Calculated properties

We ran HSE06 + SOC on electrons in the conduction band of La$_{2}$ZnPdO$_{6}$ in P2$_{1}$/c, No. 14 and found that its peak τ-scaled power factor σS²/τ at 300 K is 13 ×10¹⁰ W/(m K² s), its peak τ-scaled power factor σS²/τ at 600 K is 34 ×10¹⁰ W/(m K² s) and its peak τ-scaled power factor σS²/τ at 900 K is 50 ×10¹⁰ W/(m K² s).

When MnScInSe$_{3}$ in Cmcm, No. 63 is calculated with r2SCAN+rVV10, the G-modulus is 18.8 GPa, the E is 47.3 GPa, the Poisson ratio is 0.26, the D$_{calc}$ is 5.18 g/cm³, the bulk modulus B is 29.4 GPa and the universal anisotropy index (5G_V/G$_{R}$ + K$_{V}$/K$_{R}$ − 6) is 1.9.

We ran r2SCAN+rVV10 on TiSe$_{5}$ in Cmcm, No. 63 (at T = 300 K) and found that its median phonon MFP for thermal transport is 20 nm, its κ-weighted median phonon speed is 2.0 km s⁻¹ and its median relaxation time of heat-carrying phonons is 10 ps.

When CdBe$_{4}$S$_{2}$Se$_{3}$ in Imm2, No. 44 is calculated with r2SCAN+SOC, the theoretical bandgap is 2.65 eV.

We ran SevenNet-0 (machine-learned potential) on TiNb$_{6}$C$_{2}$N$_{5}$ in Imm2, No. 44 (remark: without LO-TO splitting) and found that its ω$_{max}$(Γ) is 560 cm-1.

When MgCdSi$_{2}$As$_{4}$ in I$\bar{4}$, No. 82 (at T = 300 K) is calculated with r2SCAN, the force from third-order IFCs as % of that from second-order IFCs at classical thermal displacements is 17, the percent of heat-carrying phonon scattering due to four-phonon processes is 11 and the percentage of lattice thermal conductivity from wave-like tunnelling is 1.

We ran r2SCAN on Ti$_{5}$WRh$_{4}$ in P4/mmm, No. 123 and found that its mean Ti Bader volume is 9.6 Å³, its mean W Bader volume is 21.1 Å³ and its mean Rh Bader volume is 20.1 Å³.

We ran r2SCAN+rVV10 on InGaSe$_{3}$ in P2$_{1}$/m, No. 11 and found that its electron effective mass parallel to the layers is 0.29 m₀, its electron DOS effective mass is 0.64 m₀, its N$_{c}$ at 300 K is 1.3e+19 cm⁻³, its spacing of the two lowest CBs is 0.92 eV, its hole effective mass m$_{h}$* is 0.75 m₀ and its hole eff. mass (in-plane) is 0.52 m₀.